Calculated properties

| Compound | Symmetry | System | Theory | Result |
|---|---|---|---|---|
| Co₃Te₈ | R-3 | - | DFT-r2SCAN | mean atomic volume 24 Å^3/atom |
| Pb₈ZnB₆O₁₈ | R-3 | at 300 kelvin | DFT-r2SCAN | wavenumber below which modes carry 90% of the heat in a polycrystal with 100 nm grains 205 cm⁻¹ |
| In₂Y₆CN | P4/mmm | - | DFT-r2SCAN | formation energy from the elements -1.0 eV/atom |
| zinc blende gallium(III) arsenide | F-43m | point defect Feᵢ, at the chemical potential limit most favorable to the defect | r²SCAN with HSE06 band edges | formation energy at the VBM for charge state +1 1.75 eV; formation energy at the VBM for charge state 0 2.76 eV; formation energy at the VBM for charge state -1 5.09 eV |
| Cd₂Mg₂TeSe₃ | C2 | - | r²SCAN+rVV10 | square root of the per-axis mean-square displacement (MSD) of Mg at 298 K 0.132 Å; square root of the per-axis mean-square displacement (MSD) of Cd at 298 K 0.143 Å; square root of the per-axis mean-square displacement (MSD) of Te at 298 K 0.125 Å; square root of the per-axis mean-square displacement (MSD) of Se at 298 K 0.122 Å |
| Al₂BP₃ | P3m1 | - | PBEsol on HSE06 bands + spin-orbit coupling | in-plane (ab) hole mobility at 300 K 252.4 cm²/(V s); mobility of holes in the c direction at 300 K 61.80 cm²/(V s); mean in-plane hole mobility at 300 K (plane of strain) 252.4 cm²/(V s); hole mobility perpendicular to the strained plane at 300 K 61.80 cm²/(V s) |
| ZrSn3S5Te3 | P3m1 | at 1 GPa | TM | density of states N(E) averaged over approximately EF ± 0.4 eV 0.244 states/eV per atom |
| Mo(110) in contact with N-terminated Ta₂N(11−21) (ε-Fe2N structure) | - | - | r²SCAN+rVV10 | ideal work of separation 3.78 J/m2; Wad (capped at 2γ_metal) 3.78 J/m2; contact angle 83.0 deg; separation between the metal and substrate slabs 1.47 Å |
| ZrTeS₂ | P2₁/m | - | r²SCAN+rVV10 | 44 component of the elastic stiffness tensor in Voigt notation 19.4 GPa; 55 component of the elastic stiffness tensor in Voigt notation 10.0 GPa; 66 component of the elastic stiffness tensor in Voigt notation 31.2 GPa; 15 component of the elastic stiffness tensor in Voigt notation -6.1 GPa; 25 component of the elastic stiffness tensor in Voigt notation -0.1 GPa; 35 component of the elastic stiffness tensor in Voigt notation 4.1 GPa |
| KGaSe3 | P1 | - | r²SCAN+rVV10 shifted to the HSE06 gap | refractive index n for 589 nm light polarised at 37° to the c axis 2.23; index of refraction at 17° to the b-axis for a wavelength of 589 nm 2.38; principal refractive index at 589 nm (31° from a) 2.55 |
| ZnLa₂BaS₅ | I4/mcm | holes | r²SCAN + spin-orbit coupling | maximum PF/τ at 300 K with a Seebeck coefficient of at least 100 μV/K in magnitude 9.5 ×10¹⁰ W/(m K² s) |
| Ba₅Sb₄(100) (Cmce) deposited on Rb₂CaH₄(001) (I4/mmm), fit 2 | - | - | r²SCAN+rVV10 | ideal work of separation 0.231 J/m2; shortest interfacial contact distance 3.16 Å; interface dipole barrier 1.76 eV |